Mg3IrAl3Ge2 (P-62m)
functional: r2SCAN
worst-axis ρ_0λ: 13.4 ×10⁻¹⁶ Ω m²

Ca2RhIrGe2 (Ibam)
functional: r2SCAN
absorptive part ε_2 of the interband dielectric function averaged from 800 to 2500 nm: 16

orthorhombic gadolinium molybdate
functional: r2SCAN
vibrational free energy F_vib at T = 50 K: 68 meV atom⁻¹
vibrational free energy F_vib at T = 100 K: 65 meV atom⁻¹
vibrational free energy F_vib at T = 200 K: 53 meV atom⁻¹
vibrational free energy F_vib at T = 298 K: 32 meV atom⁻¹
vibrational free energy F_vib at T = 600 K: -66 meV atom⁻¹
vibrational free energy F_vib at T = 1000 K: -250 meV atom⁻¹

CdBe4Te5 (P-4m2)
functional: HSE06
computed band gap: 2.30 eV

Zr3SnO8 (P-4m2)
functional: HSE06
computed band gap: 5.28 eV

Cd2HgO3 (R-3m), substitutional Bi on the Cd site, 1 of 8 replaced
functional: r2SCAN
computed maximum bandgap in the neighbourhood of the Fermi energy: 0.847 eV

Sr2VO4 (I4/mmm)
functional: r2SCAN, at 300 K with vibrations
equilibrium volume at 300 K (r2SCAN + phonons): 13.27 Å^3/atom

SnPb7Se4Te4 (Pm), -1.6% biaxial strain in the (010) plane
functional: rev-vdW-DF2
computed lowest direct bandgap: 0.277 eV

Fe8Al (R-3)
functional: r2SCAN
bulk modulus: 164 GPa

Ru5Si (Cmmm)
functional: PET-OMat-S (machine-learned potential)
lowest zone-center optical phonon frequency (negative if imaginary): 57.03 cm-1

Fr3TeSe (P-6)
functional: r2SCAN+rVV10
average Bader volume of Fr: 47.5 Å3
average Bader volume of Te: 63.7 Å3
average Bader volume of Se: 39.5 Å3

Ti6CBi (R-3m)
functional: r2SCAN
volume-normalized absorption cross section of a small nanosphere in water (400–700 nm): 14 μm²/μm³
volume-normalized absorption cross section of a small nanosphere in water (700–1350 nm): 3.7 μm²/μm³

LaYO2(CN2) (P3m1)
functional: r2SCAN
mean force-constant self-term for La: 234 N/m
mean force-constant self-term for Y: 199 N/m
mean force-constant self-term for C: 856 N/m
mean force-constant self-term for O: 159 N/m
mean force-constant self-term for N: 476 N/m

amorphous Sb45Se55
functional: r2SCAN+rVV10
remark: a learned potential made the glass
mass density ρ_m: 5.27 g/cm3

SrRuZnP (P4/nmm), neutral missing Ru atom, calculated in a cell of 32 atoms
functional: r2SCAN
average DOS within approximately ±0.4 eV of the Fermi level: 0.422 states/eV per atom

BiSb2Te3 (P-3m1), 121Sb Mössbauer spectrum
functional: r2SCAN+rVV10
⟨δ⟩ relative to InSb: -4.60 mm/s

amorphous In-Zn-W-Sn-O (cation ratio In:Zn:W:Sn = 47:30:14:9)
functional: r2SCAN
remark: a learned potential made the glass
dielectric constant κ (static): 17.240

Sr6TiO8 (Fm-3m), Ti self-interstitial, at the defect's most favorable μ limit
functional: r2SCAN with HSE06 band edges
remark: further charges may be stable
formation energy (E_F = E_g/2): -3.43 eV

epsilon-diiron nitride (P-31m)
functional: r2SCAN
elastic stiffness constant C11: 284 GPa
elastic stiffness constant C12: 114 GPa
elastic stiffness constant C13: 114 GPa
elastic stiffness constant C33: 286 GPa
elastic stiffness constant C44: 94.3 GPa
elastic stiffness constant C15: -2.4 GPa

Ba3Yb4O9 (R3)
functional: r2SCAN
energy above hull (E_hull): 0.0 meV atom⁻¹
cohesive energy: 5.71 eV atom⁻¹
crystallographic density D_x: 7.94 g/cm3
heat of formation with spin-orbit effects included: -3.260 eV atom⁻¹

weberite-type Nd3NbO7 (Cmcm)
functional: r2SCAN shifted to the HSE06 gap
remark: 4f levels left out
direct-transition absorption onset at α = 1 × 10⁴ cm⁻¹: 4.64 eV
computed excess of the optical onset over the energy gap: 0.36 eV
direct-transition absorption onset at α = 10 × 10⁴ cm⁻¹: 4.97 eV
direct contribution to the absorption coefficient at 589 nm: 0.00 per μm
limiting efficiency of a 0.5-micrometre-thick solar cell based on the direct absorption spectrum: 0.0 %

Hf4Mn3Ru (P4/mmm)
functional: r2SCAN
hafnium 5d density of states at the Fermi energy per eV per hafnium atom: 0.37
manganese 3d density of states at the Fermi energy per eV per manganese atom: 0.74
ruthenium 4d density of states at the Fermi energy per eV per ruthenium atom: 0.17

ordered ZnTe0.2Se0.8 (I-4m2)
functional: GW (G0W0 from r2SCAN)
computed band gap: 2.36 eV

Sn2Ge9Si (P3m1)
functional: PBEsol
lowest zone-center optical phonon frequency (negative if imaginary): 32.95 cm-1

MgZrN2 (R-3m)
functional: r2SCAN
energy above hull (E_hull): 11 meV atom⁻¹
cohesive energy: 5.84 eV atom⁻¹
crystallographic density D_x: 5.20 g/cm3

NaV(HPO4)2 (C2/c)
functional: r2SCAN+U
elastic stiffness constant C44: 22.9 GPa
elastic stiffness constant C55: 31.2 GPa
elastic stiffness constant C66: 61.1 GPa
elastic stiffness constant C15: 3.5 GPa
elastic stiffness constant C25: 0.5 GPa
elastic stiffness constant C35: 0.4 GPa

KBaRhF6 (F-43m)
functional: HSE06
computed lowest direct bandgap: 4.64 eV
computed band-gap energy (incl. SOC): 4.55 eV

Pt5AgSi (P4/mmm)
functional: r2SCAN
worst-axis ρ_0λ: 8.68 ×10⁻¹⁶ Ω m²

iron monosilicide (C2/m), double counting: fixed, bands: pbesol, kelvin: 600
functional: PBEsol+DMFT at 600 K with a fixed double counting
minimum of the magnetic-ion character at the VBM and at the CBM (DMFT, 0 if gapless or if the gap is set by a wide band): 0.00 %

La10Sn3As3 (P-62m)
functional: r2SCAN
spontaneous magnetization: 0.023 T
spin polarization at the Fermi level: 8 %

TcIr (P-6m2)
functional: r2SCAN
worst-axis ρ_0λ: 5.90 ×10⁻¹⁶ Ω m²

2H-LiTaS2
functional: r2SCAN
number of electrons in occupied 5d states per Ta atom: 4.0
number of electrons in occupied 3p states per S atom: 4.7
band center ε_3p − E_VBM of occupied S states: -5.00 eV